DFT results

formula  symmetry  method  result
triclinic CoMn₂Ti₃P₆O₂₄  P1, no. 1  r2SCAN+U  saturation magnetisation μ_0M_s 0.34 T
tetragonal Rh₉Fe₂Cr  P4/mmm, no. 123  r2SCAN meta-GGA  saturation magnetisation μ_0M_s 0.48 T; spin polarisation at the Fermi level -22 %